We ran LDA on TaHfF6 (space group Fm-3m) (remark: doubtful: a missing or small moment may come from starting with too little spin, or none) and found that its density of states within about 0.2 eV of the Fermi energy is 0.922 states/eV per atom.
When Sn2NbSe2S4 (space group C2/m) (-0.75% biaxial strain parallel to (001)) is calculated with rVV10, the density of states within about 0.2 eV of the Fermi energy is 0.311 states/eV per atom, the strain energy is 0.760 meV per atom and the mean in-plane stress (negative in compression) is -0.690 GPa.
We ran r²SCAN on TiMo2S5Se (space group Cm) (same cell size and shape as Hf2TiS5Se) and found that its density of states within about 0.2 eV of the Fermi energy is 0.343 states/eV per atom.
When InGa2AgSc4 (space group R-3m) (external pressure of 8 GPa) is calculated with GGA-PBEsol, the density of states within about 0.2 eV of the Fermi energy is 0.846 states/eV per atom.
We ran rVV10 on PTe (space group I4/mmm) and found that its density of states within about 0.2 eV of the Fermi energy is 0.406 states/eV per atom and its Fermi-surface average of vF is 9.986 10⁵ m/s.
When SnAg8 (space group I4/mmm) is calculated with r²SCAN (remark: doubtful), the density of states within about 0.2 eV of the Fermi energy is 0.224 states/eV per atom.
When the Pd2LuSi (100) surface (space group Pnma) (10.7 Å thin film) is calculated with GGA-PBEsol, the density of states within about 0.2 eV of the Fermi energy is 0.529 states/eV per atom.
We ran HSE on InMgCa (space group P4/nmm) (external pressure of 3 GPa) and found that its density of states within about 0.2 eV of the Fermi energy is 0.402 states/eV per atom.